Computed values

At the r2SCAN+U shifted to the HSE06 gap level, Mg₂NiO₃ in Immm shows a lowest photon energy with direct absorption coefficient α_dir ≥ 1 μm⁻¹ of 5.43 eV, a computed absorption threshold measured from the band-gap energy of 0.18 eV, a lowest photon energy with direct absorption coefficient α_dir ≥ 10 μm⁻¹ of 5.55 eV, a direct optical absorption coefficient α at λ = 589 nm of 0.00 per μm and an ideal solar cell efficiency η (thickness L = 0.5 μm, direct absorption) of 0.0 %.